DFT results

[r²SCAN] Mg2PtIn [P63/mmc]: mean Bader charge (Mg) = 1.53 e, mean Bader charge (Pt) = -3.04 e, mean Bader charge (In) = -0.01 e
[r²SCAN+U] K2MnCl6 [Fm-3m]: mean Bader charge (K) = 0.89 e, mean Bader charge (Mn) = 1.66 e, mean Bader charge (Cl) = -0.57 e
[r²SCAN] silver palladium selenide AgPd₅Se₈ [F4̄3m]: mean Bader charge (Ag) = 0.31 e, mean Bader charge (Pd) = 0.28 e, mean Bader charge (Se) = -0.21 e
[r²SCAN] La3IrAu [Pnma]: mean Bader charge (La) = 1.26 e, mean Bader charge (Ir) = -2.04 e, mean Bader charge (Au) = -1.75 e
[r²SCAN+rVV10] C₁₅H₁₅NO₄S [P1̄]: mean Bader charge (C) = 0.13 e, mean Bader charge (H) = 0.10 e, mean Bader charge (O) = -1.31 e, mean Bader charge (N) = -1.32 e, mean Bader charge (S) = 3.19 e
[r²SCAN] MgGeP [R3̄m]: mean Bader charge (Mg) = 1.62 e, mean Bader charge (Ge) = 0.21 e, mean Bader charge (P) = -1.83 e
[r²SCAN] Co₂Ga₃ intermetallic [P3̄m1]: mean Bader charge (Co) = -0.39 e, mean Bader charge (Ga) = 0.26 e
[r²SCAN] CsAuF3 [C2/m]: mean Bader charge (Cs) = 0.93 e, mean Bader charge (Au) = 1.06 e, mean Bader charge (F) = -0.66 e
[r²SCAN+rVV10] Rb₂NaZnBi₂ intermetallic [Ibam]: mean Bader charge (Rb) = 0.70 e, mean Bader charge (Na) = 0.77 e, mean Bader charge (Zn) = 0.17 e, mean Bader charge (Bi) = -1.17 e
[r²SCAN] Mg₅AgAl intermetallic [C2/c]: mean Bader charge (Mg) = 1.13 e, mean Bader charge (Ag) = -3.04 e, mean Bader charge (Al) = -2.45 e
[r²SCAN] La₂Al intermetallic [Pnma]: mean Bader charge (La) = 0.82 e, mean Bader charge (Al) = -1.64 e
[r²SCAN] strontium tin oxide Sr₄Sn₃O₁₀ [I4/mmm]: mean Bader charge (Sr) = 1.62 e, mean Bader charge (Sn) = 2.61 e, mean Bader charge (O) = -1.43 e
[r²SCAN+rVV10] cesium silver chloride Cs₆AgCl₅ [C2/m]: mean Bader charge (Cs) = 0.83 e, mean Bader charge (Ag) = -0.70 e, mean Bader charge (Cl) = -0.86 e
[r²SCAN] Ni₂TiSn intermetallic [P6₃/mmc]: mean Bader charge (Ni) = -0.76 e, mean Bader charge (Ti) = 1.44 e, mean Bader charge (Sn) = 0.08 e
[r²SCAN] lithium uranium plutonium selenide Li₄UPu₃Se₈ [R3̄m]: mean Bader charge (Li) = 0.91 e, mean Bader charge (U) = 1.87 e, mean Bader charge (Pu) = 1.70 e, mean Bader charge (Se) = -1.32 e
[r²SCAN+U] manganese scandium iridium oxide MnScIrO₆ [P3̄1c]: mean Bader charge (Mn) = 2.00 e, mean Bader charge (Sc) = 2.08 e, mean Bader charge (Ir) = 2.05 e, mean Bader charge (O) = -1.02 e
[r²SCAN+U] NiV₂(NH₃)₂O₆ [Pnma]: mean Bader charge (Ni) = 1.38 e, mean Bader charge (V) = 2.28 e, mean Bader charge (O) = -1.03 e, mean Bader charge (N) = -1.13 e, mean Bader charge (H) = 0.42 e
[r²SCAN+rVV10] ordered Sr₀.₇₅Ca₀.₂₅HBr [P4mm]: mean Bader charge (Sr) = 1.54 e, mean Bader charge (Ca) = 1.56 e, mean Bader charge (H) = -0.74 e, mean Bader charge (Br) = -0.81 e
[r²SCAN] Cr₂Pd₆Cu intermetallic [Fmmm]: mean Bader charge (Cr) = 0.96 e, mean Bader charge (Pd) = -0.34 e, mean Bader charge (Cu) = 0.12 e
[r²SCAN] HfTaAlC [P-6m2]: mean Bader charge (Hf) = 1.50 e, mean Bader charge (Ta) = 1.11 e, mean Bader charge (Al) = -0.54 e, mean Bader charge (C) = -2.08 e
[r²SCAN] YAgZnAl [F-43m]: mean Bader charge (Y) = 1.56 e, mean Bader charge (Ag) = -1.15 e, mean Bader charge (Zn) = -0.74 e, mean Bader charge (Al) = 0.33 e
[r²SCAN] Ti4MnIr [P4/mmm]: mean Bader charge (Ti) = 0.81 e, mean Bader charge (Mn) = -1.30 e, mean Bader charge (Ir) = -1.86 e
[r²SCAN] ordered Hf₀.₅Ti₀.₅Nb [F4̄3m]: mean Bader charge (Hf) = 0.44 e, mean Bader charge (Ti) = 0.75 e, mean Bader charge (Nb) = -0.59 e
[r²SCAN+rVV10] barium copper sulfide Ba₅Cu₂S₆ [Pbam]: mean Bader charge (Ba) = 1.45 e, mean Bader charge (Cu) = 0.35 e, mean Bader charge (S) = -1.32 e